DFT results

CsK₂PuCl₅ (space group Immm) | r2SCAN+rVV10 | energy above hull 76 meV/atom | cohesive energy 3.67 eV/atom | states at Fermi level 0.11 per eV per atom | unenhanced Sommerfeld coefficient 2.25 mJ/(mol K²) | density 3.39 g/cm³ | formation energy with spin-orbit coupling -2.201 eV/atom
Cu₂InSi (space group P2₁/m) | r2SCAN meta-GGA | energy above hull 90 meV/atom | cohesive energy 3.69 eV/atom | states at Fermi level 0.27 per eV per atom | unenhanced Sommerfeld coefficient 2.52 mJ/(mol K²) | density 7.16 g/cm³
Sc₃Fe₂Ge₃ (space group Cmcm) | r2SCAN meta-GGA | energy above hull 53 meV/atom | cohesive energy 4.75 eV/atom | states at Fermi level 0.42 per eV per atom | unenhanced Sommerfeld coefficient 8.00 mJ/(mol K²) | density 5.65 g/cm³
Zr₂Ta₄Zn₃C₃ (space group C2/c) | r2SCAN meta-GGA | energy above hull 38 meV/atom | cohesive energy 6.46 eV/atom | states at Fermi level 0.44 per eV per atom | unenhanced Sommerfeld coefficient 12.5 mJ/(mol K²) | density 10.61 g/cm³ | formation energy with spin-orbit coupling -0.595 eV/atom
La₂Ni₄GeSi₃ (space group P-4m2) | r2SCAN meta-GGA | energy above hull 28 meV/atom | cohesive energy 5.18 eV/atom | states at Fermi level 0.64 per eV per atom | unenhanced Sommerfeld coefficient 15.0 mJ/(mol K²) | density 6.81 g/cm³
Zr₃Co₇Ni₂ (space group R-3m) | r2SCAN meta-GGA | energy above hull 37 meV/atom | cohesive energy 5.18 eV/atom | states at Fermi level 0.55 per eV per atom | unenhanced Sommerfeld coefficient 15.5 mJ/(mol K²) | density 8.34 g/cm³
Y₄AlN₃ (space group P6₃/mmc) | r2SCAN meta-GGA | energy above hull 86 meV/atom | cohesive energy 5.82 eV/atom | states at Fermi level 0.25 per eV per atom | unenhanced Sommerfeld coefficient 4.64 mJ/(mol K²) | density 5.05 g/cm³
SrAgZn3 (space group Cmcm) | r2SCAN meta-GGA | energy above hull 41 meV/atom | cohesive energy 2.04 eV/atom | states at Fermi level 0.55 per eV per atom | unenhanced Sommerfeld coefficient 6.45 mJ/(mol K²) | density 6.23 g/cm³
ZrTe₅ (space group Cmcm) | r2SCAN+rVV10 | energy above hull 0.0 meV/atom | cohesive energy 3.66 eV/atom | states at Fermi level 0.03 per eV per atom | unenhanced Sommerfeld coefficient 0.36 mJ/(mol K²) | density 5.95 g/cm³ | formation energy with spin-orbit coupling -0.568 eV/atom [lab value: density 6.102 g/cm³ (X-ray lattice constants)]
Zr2Ta (space group Cm) | r2SCAN meta-GGA | energy above hull 137 meV/atom | cohesive energy 6.31 eV/atom | states at Fermi level 1.28 per eV per atom | unenhanced Sommerfeld coefficient 9.03 mJ/(mol K²) | density 9.37 g/cm³ | formation energy with spin-orbit coupling 0.134 eV/atom
Y₆Ni₂Au (space group Immm) | r2SCAN meta-GGA | energy above hull 27 meV/atom | cohesive energy 4.54 eV/atom | states at Fermi level 0.99 per eV per atom | unenhanced Sommerfeld coefficient 21.06 mJ/(mol K²) | density 6.38 g/cm³ | formation energy with spin-orbit coupling -0.393 eV/atom
Hf₂Zr₄In₃C₃ (space group C2/c) | r2SCAN meta-GGA | energy above hull 0.0 meV/atom | cohesive energy 6.29 eV/atom | states at Fermi level 0.25 per eV per atom | unenhanced Sommerfeld coefficient 7.0 mJ/(mol K²) | density 8.42 g/cm³ | formation energy with spin-orbit coupling -0.831 eV/atom